First-principles data

r2SCAN + SOC run on α-PbF2 in Pnma, holes finished: S (600 K, doping 1e+18 cm⁻³) = 750 uV/K, S (600 K, doping 1e+19 cm⁻³) = 552 uV/K, S (600 K, doping 1e+20 cm⁻³) = 356 uV/K, S (600 K, doping 1e+21 cm⁻³) = 179 uV/K
HSE06 + SOC run on Ba2CaWN4 in Fddd, #70, p-type transport finished: S (600 K, doping 1e+18 cm⁻³) = 678 uV/K, S (600 K, doping 1e+19 cm⁻³) = 480 uV/K, S (600 K, doping 1e+20 cm⁻³) = 284 uV/K, S (600 K, doping 1e+21 cm⁻³) = 100 uV/K
r2SCAN + SOC run on β-NaFeO2-type lithium indium sulfide, p-type transport finished: S (600 K, doping 1e+18 cm⁻³) = 714 uV/K, S (600 K, doping 1e+19 cm⁻³) = 516 uV/K, S (600 K, doping 1e+20 cm⁻³) = 321 uV/K, S (600 K, doping 1e+21 cm⁻³) = 144 uV/K
r2SCAN + SOC run on Li2SnTeO6 in Pnn2, electrons finished: S (600 K, doping 1e+18 cm⁻³) = -483 uV/K, S (600 K, doping 1e+19 cm⁻³) = -288 uV/K, S (600 K, doping 1e+20 cm⁻³) = -117 uV/K
HSE06 + SOC run on Cu2SiO3 in Cmc21, #36, conduction-band electrons finished: S (600 K, doping 1e+18 cm⁻³) = -546 uV/K, S (600 K, doping 1e+19 cm⁻³) = -349 uV/K, S (600 K, doping 1e+20 cm⁻³) = -164 uV/K, S (600 K, doping 1e+21 cm⁻³) = -48 uV/K
r2SCAN + SOC run on ThAs2 in Pnma, electrons (remark: The undoped crystal's own electrons and holes change the coefficient by 10 μV/K or more up to 10²⁰ per cm³ at 300 K, up to 10²⁰ at 600 K and up to 10²⁰ at 900 K, and the second set's often at heavier doping and lower temperature too. Those values, of which some even have their sign reversed, hang on the overlap, and on giving electrons and holes the same relaxation time. r2SCAN can close a real gap. HSE06 gives these bands no gap) finished: S (600 K, doping 1e+18 cm⁻³) = 26 uV/K, S (600 K, doping 1e+19 cm⁻³) = 23 uV/K, S (600 K, doping 1e+20 cm⁻³) = -13 uV/K, S (600 K, doping 1e+21 cm⁻³) = -55 uV/K
HSE06 run on glaserite-type K3HoV2O8, p-type transport finished: S (600 K, doping 1e+18 cm⁻³) = 821 uV/K, S (600 K, doping 1e+19 cm⁻³) = 623 uV/K, S (600 K, doping 1e+20 cm⁻³) = 425 uV/K, S (600 K, doping 1e+21 cm⁻³) = 227 uV/K
r2SCAN + SOC run on AgInGeS4 in I-4, #82, conduction-band electrons finished: S (600 K, doping 1e+18 cm⁻³) = -416 uV/K, S (600 K, doping 1e+19 cm⁻³) = -226 uV/K, S (600 K, doping 1e+20 cm⁻³) = -79 uV/K
r2SCAN + SOC run on CaZnAsF in P4/nmm, #129, conduction-band electrons finished: S (600 K, doping 1e+18 cm⁻³) = -473 uV/K, S (600 K, doping 1e+19 cm⁻³) = -280 uV/K, S (600 K, doping 1e+20 cm⁻³) = -126 uV/K
r2SCAN + SOC run on Y3GaO6 in Cmc21, #36, conduction-band electrons finished: S (600 K, doping 1e+18 cm⁻³) = -492 uV/K, S (600 K, doping 1e+19 cm⁻³) = -296 uV/K, S (600 K, doping 1e+20 cm⁻³) = -123 uV/K
r2SCAN + SOC run on chalcopyrite silver gallium diselenide in I-42d, #122, conduction-band electrons finished: S (600 K, doping 1e+18 cm⁻³) = -300 uV/K, S (600 K, doping 1e+19 cm⁻³) = -130 uV/K, S (600 K, doping 1e+20 cm⁻³) = -42 uV/K
r2SCAN + SOC run on Sr2Zn2As3 in C2/m, electrons (remark: The undoped crystal's own electrons and holes change the coefficient by 10 μV/K or more up to 10¹⁹ per cm³ at 600 K and up to 10²⁰ at 900 K, and the second set's often at heavier doping and lower temperature too. Those values hang on the gap, and on giving electrons and holes the same relaxation time. r2SCAN usually makes a gap too narrow. HSE06 gives these bands a gap of 0.65 eV) finished: S (600 K, doping 1e+18 cm⁻³) = -116 uV/K, S (600 K, doping 1e+19 cm⁻³) = -300 uV/K, S (600 K, doping 1e+20 cm⁻³) = -153 uV/K, S (600 K, doping 1e+21 cm⁻³) = -21 uV/K
HSE06 + SOC run on Zn(AsF6)F in Imma, #74, p-type transport finished: S (600 K, doping 1e+18 cm⁻³) = 711 uV/K, S (600 K, doping 1e+19 cm⁻³) = 513 uV/K, S (600 K, doping 1e+20 cm⁻³) = 316 uV/K, S (600 K, doping 1e+21 cm⁻³) = 133 uV/K
HSE06 + SOC run on ordered Ba0.5Sr1.5Ge in Pmc21, #26, p-type transport finished: S (600 K, doping 1e+18 cm⁻³) = 495 uV/K, S (600 K, doping 1e+19 cm⁻³) = 344 uV/K, S (600 K, doping 1e+20 cm⁻³) = 173 uV/K
HSE06 + SOC run on CaGeN2 in I-42d, holes finished: S (600 K, doping 1e+18 cm⁻³) = 596 uV/K, S (600 K, doping 1e+19 cm⁻³) = 398 uV/K, S (600 K, doping 1e+20 cm⁻³) = 212 uV/K, S (600 K, doping 1e+21 cm⁻³) = 97 uV/K
HSE06 + SOC run on geikielite (MgTiO3) in R-3, holes finished: S (600 K, doping 1e+18 cm⁻³) = 870 uV/K, S (600 K, doping 1e+19 cm⁻³) = 672 uV/K, S (600 K, doping 1e+20 cm⁻³) = 474 uV/K, S (600 K, doping 1e+21 cm⁻³) = 276 uV/K